{"compound": "Zr2AgAl", "space_group": "I4/mmm", "method": "rev-vdW-DF2", "DOS within ~0.2 eV of EF [states/eV per atom]": 0.896, "avg. Fermi velocity vF [10⁵ m/s]": 3.927}
{"compound": "Sr3GeN3", "space_group": "R-3", "method": "DFT (r2SCAN)", "conduction-band Fröhlich electron–phonon coupling constant": 1.34, "electron polaron binding energy Ep [meV]": 71, "polaron effective mass m*p (electron) [m_0]": 1.2, "Frohlich coupling strength for holes": 1.60, "E_bind of the hole polaron [meV]": 86, "polaron mass for holes [m_0]": 1.5}
{"compound": "Na2Ni(C5O5)2·6H2O", "space_group": "P-1", "method": "r2SCAN+U+rVV10", "magnetization M [μ_B/atom]": 0.0}
{"compound": "L12-ordered CrPt3", "system": "under biaxial strain of +2.25% in the (110) plane", "method": "v2-sregTM", "DOS within ~0.2 eV of EF [states/eV per atom]": 1.240, "avg. Fermi velocity vF [10⁵ m/s]": 2.812, "electron spin polarization in an energy window around EF [%]": 51.44, "largest atomic spin magnetic moment [μ_B]": 2.906, "lab value": "unstrained CrPt3 (Pm-3m): ordered moment 2.22 μB (for Cr, 300 K, ordered alloy)"}
{"compound": "K2Cu2ThS4", "space_group": "C2/m", "method": "DFT (r2SCAN)", "remark": "without LO-TO splitting", "ω_max(Γ) [cm^-1]": 310}
{"compound": "Zr6CoZn", "space_group": "I4/mmm", "method": "DFT (r2SCAN)", "Zn NQCC (absolute value) [MHz]": 4.78, "highest ν_NQR(Zn) [MHz]": 1.43}
{"compound": "PbPdF5", "space_group": "C2/c", "method": "DFT (r2SCAN)", "DOS effective mass md* of the conduction band [m_0]": 5.9, "300 K effective density of conduction-band states NC [per cm³]": 3.6e+20, "separation between the lowest conduction band and the next one of the same spin [eV]": 0.21, "effective hole mass [m_0]": 0.91, "density of states effective mass of holes [m_0]": 8.0, "NV (300 K) [per cm³]": 5.7e+20}
{"compound": "C12H13N3", "space_group": "P-1", "method": "r2SCAN+rVV10 shifted to the HSE06 gap", "refractive index at 589 nm in a direction 5° from the a axis": 1.55, "RI at 589 nm (vibration direction 27° from b)": 1.93, "refractive index n for 589 nm light polarised at 30° to the c axis": 2.24}
{"compound": "AgRu2(P2O7)2", "space_group": "P-1", "system": "at 600 K", "method": "DFT (r2SCAN)", "lattice thermal conductivity along the a axis within a single 100 nm grain [W/m·K]": 1.5, "b-axis lattice thermal conductivity of a single 100 nm grain [W/m·K]": 1.3, "grain-interior phonon thermal conductivity parallel to c at 100 nm grain size [W/m·K]": 1.1}
{"compound": "Cs2LiAlF6", "space_group": "P-3m1", "method": "DFT (r2SCAN)", "cell volume per atom [Å^3/atom]": 16}
{"compound": "Y3GaAl3", "space_group": "Imm2", "method": "DFT (r2SCAN)", "Fermi-level DOS projected onto Y 4d orbitals (per eV per Y atom)": 0.75, "Fermi-level DOS projected onto Ga 4s orbitals (per eV per Ga atom)": 0.013, "Fermi-level DOS projected onto Ga 4p orbitals (per eV per Ga atom)": 0.26, "Fermi-level DOS projected onto Al 3p orbitals (per eV per Al atom)": 0.24}
{"compound": "PbTe", "space_group": "P63/mmc", "method": "hybrid DFT (HSE06)", "computed min. direct gap [eV]": 0.82, "computed fundamental gap including spin–orbit effects [eV]": 0.00, "lab value": "PbTe (Fm-3m): band gap 0.3 eV (approximate); PbTe (rocksalt, Fm-3m): smallest direct gap 0.32 eV (300 K)"}
{"compound": "amorphous Si44C26H24O6 at 2.116 g/cm³", "method": "r2SCAN with HSE06's shift", "remark": "a learned potential made the glass; this method failed a lab check: refractive index", "index of refraction (n) for 633 nm light": 2.421}
{"compound": "KBaGdWO6", "space_group": "F-43m", "method": "DFT (r2SCAN)", "NV (300 K) [per cm³]": 7.1e+20, "spacing between the uppermost valence band and the next one of like spin [eV]": 0.00, "E_VBM − E_VBM(opposite spin) [eV]": 0.01}
{"compound": "RbCrTe2", "space_group": "R3m", "method": "r2SCAN+rVV10", "effective mass of holes in the a–b plane [m_0]": 0.59}
{"compound": "I-42d AgInS2(103) on I-42d CuAlTe2(103)", "method": "r2SCAN+rVV10", "W_sep [J/m²]": 1.49, "minimum distance across the interface [Å]": 2.28, "interface dipole potential step [eV]": 0.35}
{"compound": "CeSF", "space_group": "P4/nmm", "system": "under biaxial strain of +0.75% in the (001) plane", "method": "DFT (PBEsol)", "remark": "doubtful", "DOS within ~0.2 eV of EF [states/eV per atom]": 2.407}
{"compound": "PdAuIn4", "space_group": "P4/mmm", "method": "DFT (PBEsol)", "computed bandgap [eV]": 0.0}
{"compound": "BaTiCuAs2", "space_group": "I-4m2", "method": "DFT (r2SCAN)", "saturation magnetization [T]": 0.085, "spin polarisation at the Fermi level [%]": 64}
{"compound": "PrRh2Zn4", "space_group": "I4/mmm", "method": "DFT (r2SCAN)", "remark": "4f moments left out", "magnetization M [μ_B/atom]": 0.0}
{"compound": "K2NaInBr4", "space_group": "P2/m", "method": "hybrid DFT (HSE06)", "lowest optical-branch frequency at the BZ center (negative for an imaginary mode) [cm^-1]": 36.18}
{"compound": "Ga2Al2As3Sb", "space_group": "Cmm2", "system": "+1% uniaxial strain along [010]", "method": "hybrid DFT (HSE06)", "cell parameter a [Å]": 8.204, "b-axis length [Å]": 8.295, "unit-cell parameter c [Å]": 5.774, "volumetric mass density [g/cc]": 4.563, "mean nearest-neighbor separation [Å]": 2.498, "minimum distance from Sb to its nearest neighbors [Å]": 2.595}
{"compound": "AgScSe2", "space_group": "P-3m1", "system": "V_Ag center", "method": "r2SCAN with HSE06 band edges", "(-1/0) defect level above the top of the valence band [eV]": 0.01, "(-1/0) defect level below the bottom of the conduction band [eV]": 1.51}
{"compound": "zinc-blende MgS", "method": "AM05", "cell parameter a [Å]": 5.672, "lab value": "a = 5.62 Å (zincblende)"}